## TiGaSi (Cmcm, No. 63), uniaxial strain ∥ [010]: +1.6%
hybrid DFT (HSE06) results
calculated Eg: 0.00 eV

## Tl2VF5 (C2/c, No. 15)
hybrid DFT (HSE06) results
calculated Eg: 3.56 eV

## BaGa4O7 (P6_3/m, No. 176)
GW (G0W0@r²SCAN) results
calculated Eg: 5.62 eV

## CaIn2P2 (P6_3/mmc, No. 194)
hybrid DFT (HSE06) results
calculated Eg: 1.16 eV